Calculated properties

Calculations on monoclinic AuRbSSe₂U [#12] with r2SCAN+rVV10 yield a formation energy of -1.27 eV per atom.